Calculated properties

Within DFT (r2SCAN), Ca3Mg2Sn4 (C2/m) is found to have an absorptive part of the interband relative permittivity at 0.5 eV of 3.8, an absorptive part of the interband relative permittivity at 0.75 eV of 7.2, an absorptive part of the interband relative permittivity at 1 eV of 10, an absorptive part of the interband relative permittivity at 1.25 eV of 12, an absorptive part of the interband relative permittivity at 1.5 eV of 15 and an absorptive part of the interband relative permittivity at 2 eV of 24.

Within DFT (r2SCAN), Ag₂Cu (No. 139) is found to have a ρλ product along the least favorable axis of 9.17 ×10⁻¹⁶ Ω m².

NaMo2O2(PO4)(P2O7) (P21/c) was studied in r2SCAN+U, where its Curie point T_c equals 4.8 K, its mean-field ordering temperature equals 18 K, its Θ_CW equals -19 K and its spin-wave bandwidth equals 8.6 meV.

Within OFR2, Al₃Rh₂Fe (No. 123) is found to have a DOS within ~0.2 eV of E_F of 0.443 states/eV per atom.